Compound & Symmetry & expt. & Theory & Anisotropic Migdal–Eliashberg critical temperature T$_{c}$ calculated with r²SCAN [K] \\
\hline
Pd$_{3}$Te$_{4}$ & Fd$\bar{3}$m & Pd1.5Te2 (alloy): superconducting temperature 2.21 K & anisotropic Eliashberg theory in r²SCAN & 0.4 \\